Simulation summary

| Crystal | Symmetry | Method | Result |
|---|---|---|---|
| BiAgCa | No. 186 | r2SCAN+rVV10 | square root of the per-axis mean-square displacement (MSD) of Ca at 298 K 0.113 Å; square root of the per-axis mean-square displacement (MSD) of Ag at 298 K 0.129 Å; square root of the per-axis mean-square displacement (MSD) of Bi at 298 K 0.097 Å |
| FeCo6Al5 | Cmmm | r2SCAN meta-GGA | square root of the per-axis mean-square displacement (MSD) of Fe at 298 K 0.058 Å; square root of the per-axis mean-square displacement (MSD) of Co at 298 K 0.060 Å; square root of the per-axis mean-square displacement (MSD) of Al at 298 K 0.063 Å |
| Zn2Fe3CrO8 | R-3m | r2SCAN+U | square root of the per-axis mean-square displacement (MSD) of Zn at 298 K 0.073 Å; square root of the per-axis mean-square displacement (MSD) of Fe at 298 K 0.067 Å; square root of the per-axis mean-square displacement (MSD) of Cr at 298 K 0.059 Å; square root of the per-axis mean-square displacement (MSD) of O at 298 K 0.070 Å |
| alpha-CdSO4 | - | r2SCAN meta-GGA | square root of the per-axis mean-square displacement (MSD) of Cd at 298 K 0.115 Å; square root of the per-axis mean-square displacement (MSD) of S at 298 K 0.092 Å; square root of the per-axis mean-square displacement (MSD) of O at 298 K 0.121 Å |
| CuAlSnS4 | Imma | r2SCAN meta-GGA | square root of the per-axis mean-square displacement (MSD) of Cu at 298 K 0.108 Å; square root of the per-axis mean-square displacement (MSD) of Al at 298 K 0.088 Å; square root of the per-axis mean-square displacement (MSD) of Sn at 298 K 0.082 Å; square root of the per-axis mean-square displacement (MSD) of S at 298 K 0.080 Å |
| rocksalt ScSb | - | r2SCAN+rVV10 | square root of the per-axis mean-square displacement (MSD) of Sc at 298 K 0.090 Å; square root of the per-axis mean-square displacement (MSD) of Sb at 298 K 0.082 Å |
| AlBiBr6 | No. 2 | r2SCAN+rVV10 | square root of the per-axis mean-square displacement (MSD) of Bi at 298 K 0.154 Å; square root of the per-axis mean-square displacement (MSD) of Al at 298 K 0.154 Å; square root of the per-axis mean-square displacement (MSD) of Br at 298 K 0.179 Å |
| Sc2AsTe | No. 194 | r2SCAN meta-GGA | square root of the per-axis mean-square displacement (MSD) of Sc at 298 K 0.082 Å; square root of the per-axis mean-square displacement (MSD) of As at 298 K 0.075 Å; square root of the per-axis mean-square displacement (MSD) of Te at 298 K 0.076 Å |
| Ca4CN4 | No. 62 | r2SCAN meta-GGA | square root of the per-axis mean-square displacement (MSD) of Ca at 298 K 0.087 Å; square root of the per-axis mean-square displacement (MSD) of C at 298 K 0.101 Å; square root of the per-axis mean-square displacement (MSD) of N at 298 K 0.108 Å |
| NiTaB2 | No. 62 | r2SCAN meta-GGA | square root of the per-axis mean-square displacement (MSD) of Ta at 298 K 0.048 Å; square root of the per-axis mean-square displacement (MSD) of Ni at 298 K 0.055 Å; square root of the per-axis mean-square displacement (MSD) of B at 298 K 0.061 Å |
| Na2Mo2O7 | Cmce | r2SCAN meta-GGA | square root of the per-axis mean-square displacement (MSD) of Na at 298 K 0.128 Å; square root of the per-axis mean-square displacement (MSD) of Mo at 298 K 0.090 Å; square root of the per-axis mean-square displacement (MSD) of O at 298 K 0.119 Å |
| Y2BaTe4 | No. 63 | r2SCAN+rVV10 | square root of the per-axis mean-square displacement (MSD) of Ba at 298 K 0.128 Å; square root of the per-axis mean-square displacement (MSD) of Y at 298 K 0.106 Å; square root of the per-axis mean-square displacement (MSD) of Te at 298 K 0.116 Å |
| CeMnAs2O8 | No. 119 | r2SCAN+U | square root of the per-axis mean-square displacement (MSD) of Ce at 298 K 0.069 Å; square root of the per-axis mean-square displacement (MSD) of Mn at 298 K 0.098 Å; square root of the per-axis mean-square displacement (MSD) of As at 298 K 0.074 Å; square root of the per-axis mean-square displacement (MSD) of O at 298 K 0.107 Å |
| YbBr2 | No. 60 | r2SCAN+rVV10 | square root of the per-axis mean-square displacement (MSD) of Yb at 298 K 0.137 Å; square root of the per-axis mean-square displacement (MSD) of Br at 298 K 0.159 Å |
| Mn3SiO4F2 | No. 62 | r2SCAN+U | square root of the per-axis mean-square displacement (MSD) of Mn at 298 K 0.085 Å; square root of the per-axis mean-square displacement (MSD) of Si at 298 K 0.072 Å; square root of the per-axis mean-square displacement (MSD) of O at 298 K 0.088 Å; square root of the per-axis mean-square displacement (MSD) of F at 298 K 0.111 Å |
| MnSr2As2 | No. 72 | r2SCAN+rVV10 | square root of the per-axis mean-square displacement (MSD) of Sr at 298 K 0.105 Å; square root of the per-axis mean-square displacement (MSD) of Mn at 298 K 0.096 Å; square root of the per-axis mean-square displacement (MSD) of As at 298 K 0.099 Å |